Simulation summary

C5H9NS2 [No. 2] by r²SCAN+rVV10 => conduction-band effective mass 7° off the bc-plane normal 1.1 m₀, effective mass of electrons at an angle of 14° to the crystallographic c axis 2.3 m₀, electron effective mass at 11° from the b axis 3.4 m₀
TlAg2TcCl8 [P-1] by r²SCAN+rVV10 => electron effective mass along a direction 14° from [1−10] 1.4 m₀, effective mass of electrons at an angle of 22° to the normal of the ab plane 5.0 m₀, electron effective mass along a direction 18° from [110] 41 m₀
CrTi3Sb2(PO4)6 [P1] by r²SCAN+U => conduction-band effective mass 16° off the ac-plane normal 11 m₀, effective mass of electrons at an angle of 9° to the crystallographic a axis 27 m₀
TlPmGeBr6 [P312] by r²SCAN+rVV10 => effective mass of conduction electrons within the a–b plane 1.6 m₀, electron mass parallel to the c-axis 0.97 m₀
GdIO [No. 129] by r²SCAN+rVV10 => effective mass of conduction electrons within the a–b plane 2.9 m₀
BaBi4CaO8 [No. 160] by r2SCAN => effective mass of conduction electrons within the a–b plane 0.62 m₀, electron mass parallel to the c-axis 1.1 m₀
Cl6CrRbTl2 [No. 14] by r²SCAN+U+rVV10 => electron mass parallel to the b-axis 3.1 m₀, conduction-band effective mass 19° off the bc-plane normal 4.3 m₀, effective mass of electrons at an angle of 19° to the crystallographic c axis 5.9 m₀
RbBaPuO4 [I4mm] by r2SCAN => effective mass of conduction electrons within the a–b plane 6.0 m₀
AlO6ScZn3 [No. 160] by r2SCAN => effective mass of conduction electrons within the a–b plane 0.34 m₀, electron mass parallel to the c-axis 0.51 m₀
CuBeGaSe3 [Cm] by r2SCAN => electron mass parallel to the b-axis 0.15 m₀, effective mass of electrons at an angle of 30° to the crystallographic a axis 0.18 m₀, effective mass of electrons at an angle of 30° to the normal of the ab plane 0.23 m₀
LiO6OsSm2 [No. 14] by r2SCAN => electron effective mass along a direction 21° from [101] 2.5 m₀, electron mass parallel to the b-axis 4.4 m₀, electron effective mass along a direction 14° from [10−1] 5.9 m₀
ErNa2S4Sb [No. 10] by r2SCAN => electron mass parallel to the b-axis 0.22 m₀, effective mass of electrons at an angle of 2° to the crystallographic a axis 0.47 m₀, effective mass of electrons at an angle of 2° to the normal of the ab plane 2.2 m₀